Calculated properties

| Formula | Space group | Case | Method | Remark | Result | experiment |
|---|---|---|---|---|---|---|
| Sr3Sn4Sb | I4/mcm | - | HSE06 | - | theoretical band gap 0.00 eV | - |
| cubic perovskite KTaO₃ | - | structure relaxed at the r²SCAN level | r2SCAN with independent particles and HSE06's gap | - | ε_∞ 4.45 | electronic permittivity 4.592 |
| tetragonal LaNi₂B₂C | #139 | - | PBEsol | - | volumetric mass density 7.053 g/cm^3; mean distance to the closest neighbouring atom 1.886 Å; unit cell dimension a 3.747 Å; c-axis lattice parameter 9.721 Å; average distance from the La site to its 4 nearest neighbors 2.650 Å | a = 3.793 Å (298 K) |
| monoclinic C₈H₄O₄Sn (201̄) | #5 | top layer H (out of HC), then HO (out of HCO), C, C (out of HCO), C (out of HC) and C | r2SCAN+rVV10 | - | theoretical band gap at the surface 2.63 eV | - |
| Mn3Cr3Sb2O16 | Cm | - | r2SCAN+U | - | electron occupation of the 5p subshell per antimony atom 1.0; antimony 5p band centre (filled states only, valence band top at zero) -5.70 eV; electron occupation of the 2p subshell per oxygen atom 4.9; oxygen 2p band centre (filled states only, valence band top at zero) -3.61 eV | - |
| monoclinic InSb₂S₄Cl | #12 | - | r2SCAN with spin–orbit coupling | - | undoped Seebeck coefficient along the best-conducting direction at 900 K -743 uV/K; undoped Seebeck coefficient along the second-best conducting direction at 900 K -41 uV/K; 900 K undoped thermopower along the axis of third-highest σ -181 uV/K | - |
| hexagonal Mg₃(BO₃)(OH)₃ | #176 | electrons | r2SCAN with spin–orbit coupling | - | peak relaxation-time-normalized power factor at 300 K 3.4 ×10¹⁰ W/(m K² s); peak relaxation-time-normalized power factor at 600 K 8.1 ×10¹⁰ W/(m K² s); peak relaxation-time-normalized power factor at 900 K 12 ×10¹⁰ W/(m K² s) | - |
| SrLaAlO4 | I4mm | at 600 K | r2SCAN | - | phonon frequency below which 50% of the heat is carried 77 cm-1; phonon frequency below which 90% of the heat is carried 452 cm-1 | - |
| tetragonal CaAu₂Si₂ | #139 | - | r2SCAN | - | free-carrier plasma energy without interband screening 5.72 eV; lowest principal unscreened plasma frequency 5.48 eV; lowest bulk plasmon energy 14.41 eV; solar absorptance of an opaque sample 44 %; visible light transmission (VLT) through a 10 nm film 35 %; spectral extent of optical hyperbolicity 0.00 eV | - |
| Janus SnSeS | P3m1 | F on Se's site, in the growth that favours it most | r2SCAN+rVV10 with HSE06 band edges | further charges may be stable | energy of formation for net charge +1 with the electron chemical potential at the VBM -0.78 eV | - |
| monoclinic Tl₃NpBr₇ | #8 | - | r2SCAN+rVV10 | - | conduction-band density-of-states effective mass 11 m_0; effective conduction band density of states (300 K) 9.1e+20 cm⁻³; separation between the lowest conduction band and the next one of the same spin 0.00 eV; opposite-spin CB edge relative to the overall CB minimum 0.94 eV; m_h* 2.2 m_0; hole density-of-states effective mass 2.8 m_0 | - |
| triclinic C₁₄H₂₀MnN₂O₁₀ | #2 | - | LDA+U | - | net spin moment 0.11 μB per atom | - |